DFT results

amorphous AlN, Ti on Al's site / HSE06 hybrid DFT (remark: this method missed its lab check in oxides; a learned potential made the glass; only 2 of 6 sites gave a value) / standard deviation over sites of the vertical charge transition level above the VBM, charge -1 to 0 0.37 eV